Crystal & Symmetry & Theory & Remark & Result \\
\hline
tetragonal Cu$_{2}$Ni$_{5}$V & #139 & DFT (r2SCAN) & - & volume of the unit cell (16 atoms) 173.8 Å³ \\
tetragonal AuZr$_{8}$ & #139 & PET-OMAD-S (machine-learned potential) & doubtful: it relaxed to a cell whose proportions differ from the given one's by over 8% & cell volume V 382.2 Å³; number of formula units Z 2 \\
rhombohedral SnZnS$_{3}$ & #148 & PBE+D3(BJ) & - & cell volume V (hexagonal axes, Z = 6) 627.6 Å³ \\
WMoAs₄Te₄ & Pmma, no. 51 & optB86b-vdW & - & unit cell volume (20 atoms) 520.4 Å³ \\
monoclinic Cd$_{6}$SeS$_{5}$ & #8 & Stillinger-Weber (force field) & - & volume of the conventional unit cell 607.0 Å³; number of atoms in the cell 24; volume per atom 25.29 Å³ \\
rock-salt scandium monoarsenide & #225 & DFT-PBEsol & - & unit cell volume 159.0 Å³; number of formula units Z 4 \\
rhombohedral NaBiS$_{2}$ (sodium bismuth disulfide) & #166 & PET-OMat-S (machine-learned potential) & - & unit cell volume (hexagonal axes) 292.9 Å³; number of formula units Z 3 \\
monoclinic Co$_{3}$Li$_{7}$O$_{10}$ & #12 & r2SCAN+U & - & unit cell volume (40 atoms) 318.8 Å³ \\
orthorhombic SnSiGe$_{2}$ & #26 & DFT-PBEsol & - & volume of the unit cell 196.5 Å³; number of atoms in the cell 8 \\
Mn5Ni8Ge3 & Pm-3m & DFT (r2SCAN) & - & cell volume V 194.4 Å³; number of formula units Z 1 \\
K2Zn(N3)N & C2/m & r2SCAN+rVV10 & - & cell volume V (56 atoms) 1005 Å³ \\
tetragonal PbSnS$_{2}$ & #123 & SevenNet-0 (machine-learned potential) & - & conventional cell volume 103.8 Å³; number of atoms in the cell 4 \\
orthorhombic SnZnSc & #62 & DFT-PBEsol & - & volume of the unit cell (Z = 4) 235.0 Å³; volume per atom 19.58 Å³ \\
tetragonal InAuPdZr & #99 & PET-OMat-S (machine-learned potential) & - & cell volume V 79.21 Å³; number of atoms in the cell 4 \\
TlNbO3 & Pm-3m & DFT (r2SCAN) & - & unit cell volume (5 atoms) 66.50 Å³ \\
orthorhombic MnZr$_{2}$B$_{4}$ & #71 & hybrid DFT (HSE06) & doubtful & cell volume V (14 atoms) 160.2 Å³ \\
orthorhombic Ag$_{2}$V$_{3}$TiZr$_{6}$ & #25 & DFT-PBEsol & doubtful & unit-cell volume 221.5 Å³; number of atoms in the cell 12 \\
rhombohedral PdK$_{4}$P$_{2}$ & #166 & DFT (r2SCAN) & - & cell volume V (hexagonal axes, Z = 3) 711.0 Å³ \\
rhombohedral RhAuO$_{2}$ & #166 & r2SCAN+rVV10 & - & unit cell volume (hexagonal axes, Z = 3) 150.6 Å³ \\
Sr2ZrTiO6 & Pmm2 & DFT-PBE & - & volume of the unit cell (10 atoms) 136.2 Å³ \\
LaI2 & F-43m & r2SCAN+rVV10 & - & conventional cell volume (Z = 16) 1972 Å³ \\
trigonal Sn$_{2}$Ru$_{3}$Ti & #164 & DFT (r2SCAN) & - & unit cell volume 93.96 Å³; number of formula units Z 1 \\
hexagonal Sn$_{3}$Au$_{2}$Sc$_{3}$ & #189 & DFT (r2SCAN) & - & volume of the conventional unit cell (8 atoms) 170.6 Å³; volume per atom 21.32 Å³ \\
trigonal MgPb$_{5}$SeTe$_{5}$ & #156 & DFT-PBEsol & - & conventional cell volume (Z = 1) 374.8 Å³ \\